Simulation summary

According to r²SCAN+rVV10, a neutral Mo vacancy (site 1 of 2) in Ta2Mo2Se5Te3 [P1] (24-atom cell, from the pure elements) has a ΔE_f of 3.76 eV.
According to r2SCAN, Fe₀.₄₉Co₀.₂Al₀.₁₆B₀.₁₅ glass (remark: a learned potential made the glass) has a material density of 6.77 g/cm^3.
At the HSE06 level, Ga₂CaBr₄ [C2/m] shows a computed band gap of 2.87 eV.
According to HSE06, an Au substitutional on Ti in amorphous titanium-oxygen (33.3 at.% Ti and 66.7 at.% O) (⟨…⟩ over sites) (remark: this method failed its lab check; a learned potential made the glass) has a (-3/-1) defect level above the top of the valence band of 2.65 eV and a (-3/-1) defect level below the bottom of the conduction band of 1.59 eV.
According to r²SCAN+U, CoBi₃O₆ [Cmc2₁] has a conduction-band effective mass of 6.70 m_0.
At the r2SCAN level, the (001) surface of infinite-layer NiLaO₂ (terminated by a half-occupied layer of NiO₂ over La) shows a sphere-integrated magnetisation of the outermost nickel atoms of 0.83 Bohr magnetons.
At the r²SCAN+U and HSE06 level, CoInGa2O6 [C2/c] shows a band center of the strongest IR absorption of 593 cm^-1, an I_IR of the strongest band of 1267 km/mol, a total IR intensity of 7429 km/mol and an ω_LO,max of 768 cm^-1.
According to DD-r²SCANH with spin-orbit coupling, GaBa₃Na₃As₄ [P6₃mc] has a computed band gap of 1.16 eV.